Calculated properties

Formula & Space group & Method & Result \\
\hline
cubic intermetallic RhIr$_7$ & Fm$\bar{3}$m & r²SCAN & Fermi-level DOS including spin-orbit effects 0.93 per eV per atom; cohesive energy with SOC 6.26 eV atom⁻¹ \\
rhombohedral cesium neptunium vanadium fluoride Cs$_2$NpV$_3$F$_{12}$ & R$\bar{3}$m & r²SCAN+U & Fermi-level DOS including spin-orbit effects 0.32 per eV per atom \\
tetragonal intermetallic CaLa$_2$MgIr & P4/mmm & r²SCAN & Fermi-level DOS including spin-orbit effects 0.54 per eV per atom; cohesive energy with SOC 3.92 eV atom⁻¹ \\
orthorhombic intermetallic W$_5$Al & Cmmm & r²SCAN & Fermi-level DOS including spin-orbit effects 0.44 per eV per atom; cohesive energy with SOC 6.89 eV atom⁻¹ \\
orthorhombic intermetallic LaPd$_2$Au$_2$Zn & Cmmm & r²SCAN & Fermi-level DOS including spin-orbit effects 0.42 per eV per atom \\
tetragonal intermetallic MgPtIn$_5$ & P4/mmm & r²SCAN & Fermi-level DOS including spin-orbit effects 0.41 per eV per atom \\
orthorhombic intermetallic Cr$_2$IrPt & Pmm2 & r²SCAN & Fermi-level DOS including spin-orbit effects 0.71 per eV per atom; cohesive energy with SOC 4.92 eV atom⁻¹ \\
monoclinic Y$_6$P$_2$TeSe$_3$ & C2/m & r²SCAN & Fermi-level DOS including spin-orbit effects 0.28 per eV per atom \\